DFT results

Crystal  Space group  System  Method  Remark  Result
Cr3NiB3  Cmcm  -  DFT-r2SCAN  -  average QTAIM atomic volume of Cr 8.9 Å3; average QTAIM atomic volume of Ni 10.2 Å3; average QTAIM atomic volume of B 8.1 Å3
ordered Hf0.5Ti0.5N  P-3m1  -  PET-MAD-S 1.6 (machine-learned potential)  -  isotropic shear modulus μ (Hill approximation) 142.3 GPa; VRH Young's modulus 356.8 GPa; elastic stiffness coefficient c11 416.4 GPa; elastic stiffness coefficient c12 132.1 GPa; elastic stiffness coefficient c13 173.5 GPa; elastic stiffness coefficient c33 385.0 GPa
Sr3ZrTi2O9  C2/m  -  DFT-r2SCAN  -  ΔEf -3.48 eV atom⁻¹
CuMgF6  P312  -  r2SCAN + SOC  -  Cu orbital moment for magnetization along [−0.64 0 1] 0.020 μ_B; Cu orbital moment for magnetization along [120] 0.019 μ_B
SrCuInS3  P21/m  conduction electrons  r2SCAN + SOC  The undoped crystal's own electrons and holes change the coefficient by 10 μV/K or more up to 10¹⁸ per cm³ at 900 K, and the second set's often at heavier doping and lower temperature too. Those values hang on the gap, and on giving electrons and holes the same relaxation time. r2SCAN usually makes a gap too narrow. HSE06 gives these bands a gap of 1.67 eV  S at carrier concentration 1e+18 cm⁻³ and T = 900 K -529 uV/K; S at carrier concentration 1e+19 cm⁻³ and T = 900 K -426 uV/K; S at carrier concentration 1e+20 cm⁻³ and T = 900 K -253 uV/K; S at carrier concentration 1e+21 cm⁻³ and T = 900 K -128 uV/K
ZrOS  P213  F on S's site  r2SCAN with HSE06 band edges  -  ε(1+/0) − Ev 3.49 eV; Ec − ε(1+/0) 0.05 eV
YB6 (110) (Pm-3m)/BAs (110) (F-43m)  -  -  r2SCAN+rVV10  -  shortest distance across the interface 1.71 Å; interfacial dipole 0.61 eV
BaCo(SeO3)2  C2/c  -  r2SCAN+U  -  rate of change of the band gap with pressure 35.8 meV/GPa; calculated change in band gap per unit volumetric strain -1.18 eV; calculated direct-gap volume deformation potential aV -1.18 eV; d ln μ/d ln V of the magnetic moment μ -0.01; bulk modulus (K) 33.0 GPa
Ca6Ga2O  P21/c  -  DFT-r2SCAN  -  number of electrons per f.u. not assigned to any atom 0.53
Ba2YTaO6  Fm-3m  conduction electrons  HSE06 + SOC  -  largest ratio of power factor to scattering time at 300 K 18 ×10¹⁰ W/(m K² s); largest ratio of power factor to scattering time at 600 K 54 ×10¹⁰ W/(m K² s); largest ratio of power factor to scattering time at 900 K 91 ×10¹⁰ W/(m K² s)
CrPt2In  P4/mmm  -  AM05  -  net magnetization 0.00 Bohr magnetons per atom
Er3NiCu2Al3  P-62m  -  DFT-r2SCAN  -  V/N 18.1 Å3/atom
Sc3Ru2Au  P-3m1  -  DFT-r2SCAN  -  ρ 8.64 g/cm3; energy above the convex hull of competing phases 34 meV atom⁻¹; cohesive energy 5.40 eV atom⁻¹; total density of states (TDOS) at EF 0.27 per eV per atom
Mg2Ni4C  I41/amd  -  DFT-r2SCAN  -  ρλ along the worst axis 47.4 ×10⁻¹⁶ Ω m²
Fe8Co2Ga  C2/m  -  r2SCAN + SOC  -  hardness parameter κ 0.22; net spin magnetization 2.24 T
Cs8K4La4H3F21  P-1  -  r2SCAN+U ΔSCF, scaled to measurement  -  estimated energy of the first Ce³⁺ 4f–5d absorption band 2.20 eV
Ag2HgSiTe4  I-42m  -  SevenNet-l3i5 (machine-learned potential)  -  minimum optical phonon frequency ω_min at the Γ point (imaginary modes negative) 23.80 cm^-1
SbO2(OH)  Fdd2  -  DFT-r2SCAN  -  E_hull 25 meV atom⁻¹; cohesive energy 3.96 eV atom⁻¹; ρ 4.05 g/cm3; ΔEf with SOC -1.271 eV atom⁻¹
Sc2SbSe  R3m  -  mBEEF  -  V/N 23.3 Å3/atom
CsAcSe2  R-3m  -  r2SCAN+rVV10  -  effective mass of electrons in the (001) plane 0.50 m0; me* along c 0.58 m0
Ta27Fe24Si  R-3m  -  DFT-r2SCAN  -  net magnetization 0.00 Bohr magnetons per atom
YAgGe  F-43m  -  DFT-r2SCAN  metallic, and in good metals electrons carry most of the heat  Pugh's ratio B/G 2.58; vl 4.39 km/s; shear wave velocity 2.22 km/s; mean sound velocity vm 2.48 km/s; Debye temperature 261 K; lower limit of lattice thermal conductivity 0.61 W m⁻¹ K⁻¹
Tl5LaS4  C2/m  -  r2SCAN+rVV10  -  E_hull 17 meV atom⁻¹; cohesive energy 3.76 eV atom⁻¹; ρ 7.30 g/cm3; ΔEf with SOC -0.873 eV atom⁻¹
Pt6Zn8Al  R-3  -  DFT-r2SCAN  -  average QTAIM atomic volume of Pt 21.9 Å3; average QTAIM atomic volume of Zn 12.9 Å3; average QTAIM atomic volume of Al 5.8 Å3